First-principles data

At the HSE06 level, triclinic O6Ra3Te (P-1, triclinic) shows a unit cell volume (Z = 8) of 1416 Å³ and a volume per atom of 17.70 Å³.
According to rev-vdW-DF2, tetragonal BaBrK3Se2 (P4/mmm, tetragonal) has a volume of the unit cell of 287.0 Å³ and a number of atoms in the cell of 7.
According to PBE+D3(BJ), trigonal Bi2SbSe3 (P3m1, trigonal) has a unit-cell volume (12 atoms) of 340.8 Å³.
According to PET-MAD-S 1.6 (machine-learned potential), monoclinic NbO5Ta (P2_1/m, monoclinic) has a unit cell volume of 194.4 Å³, a number of formula units Z of 2 and a volume per atom of 13.89 Å³.
According to rigid-ion Morse (force field), monoclinic zinc metastannate (C2/m, monoclinic) has a cell volume V of 242.5 Å³ and a number of formula units Z of 4.
At the OFR2 level, monoclinic Nb2PtTa2 (Cm, monoclinic) shows a volume of the unit cell (10 atoms) of 171.1 Å³ and a volume per atom of 17.11 Å³.
At the r2SCAN level, monoclinic O5Sr2W (P2_1/c, monoclinic) shows a unit cell volume of 549.1 Å³, a number of formula units Z of 4 and a volume per atom of 17.16 Å³.
At the vdW-DF3-opt1 level, Rb4Au4Se2TeS (Imm2) shows a volume of the conventional unit cell of 761.6 Å³, a number of formula units Z of 2 and a volume per atom of 31.73 Å³.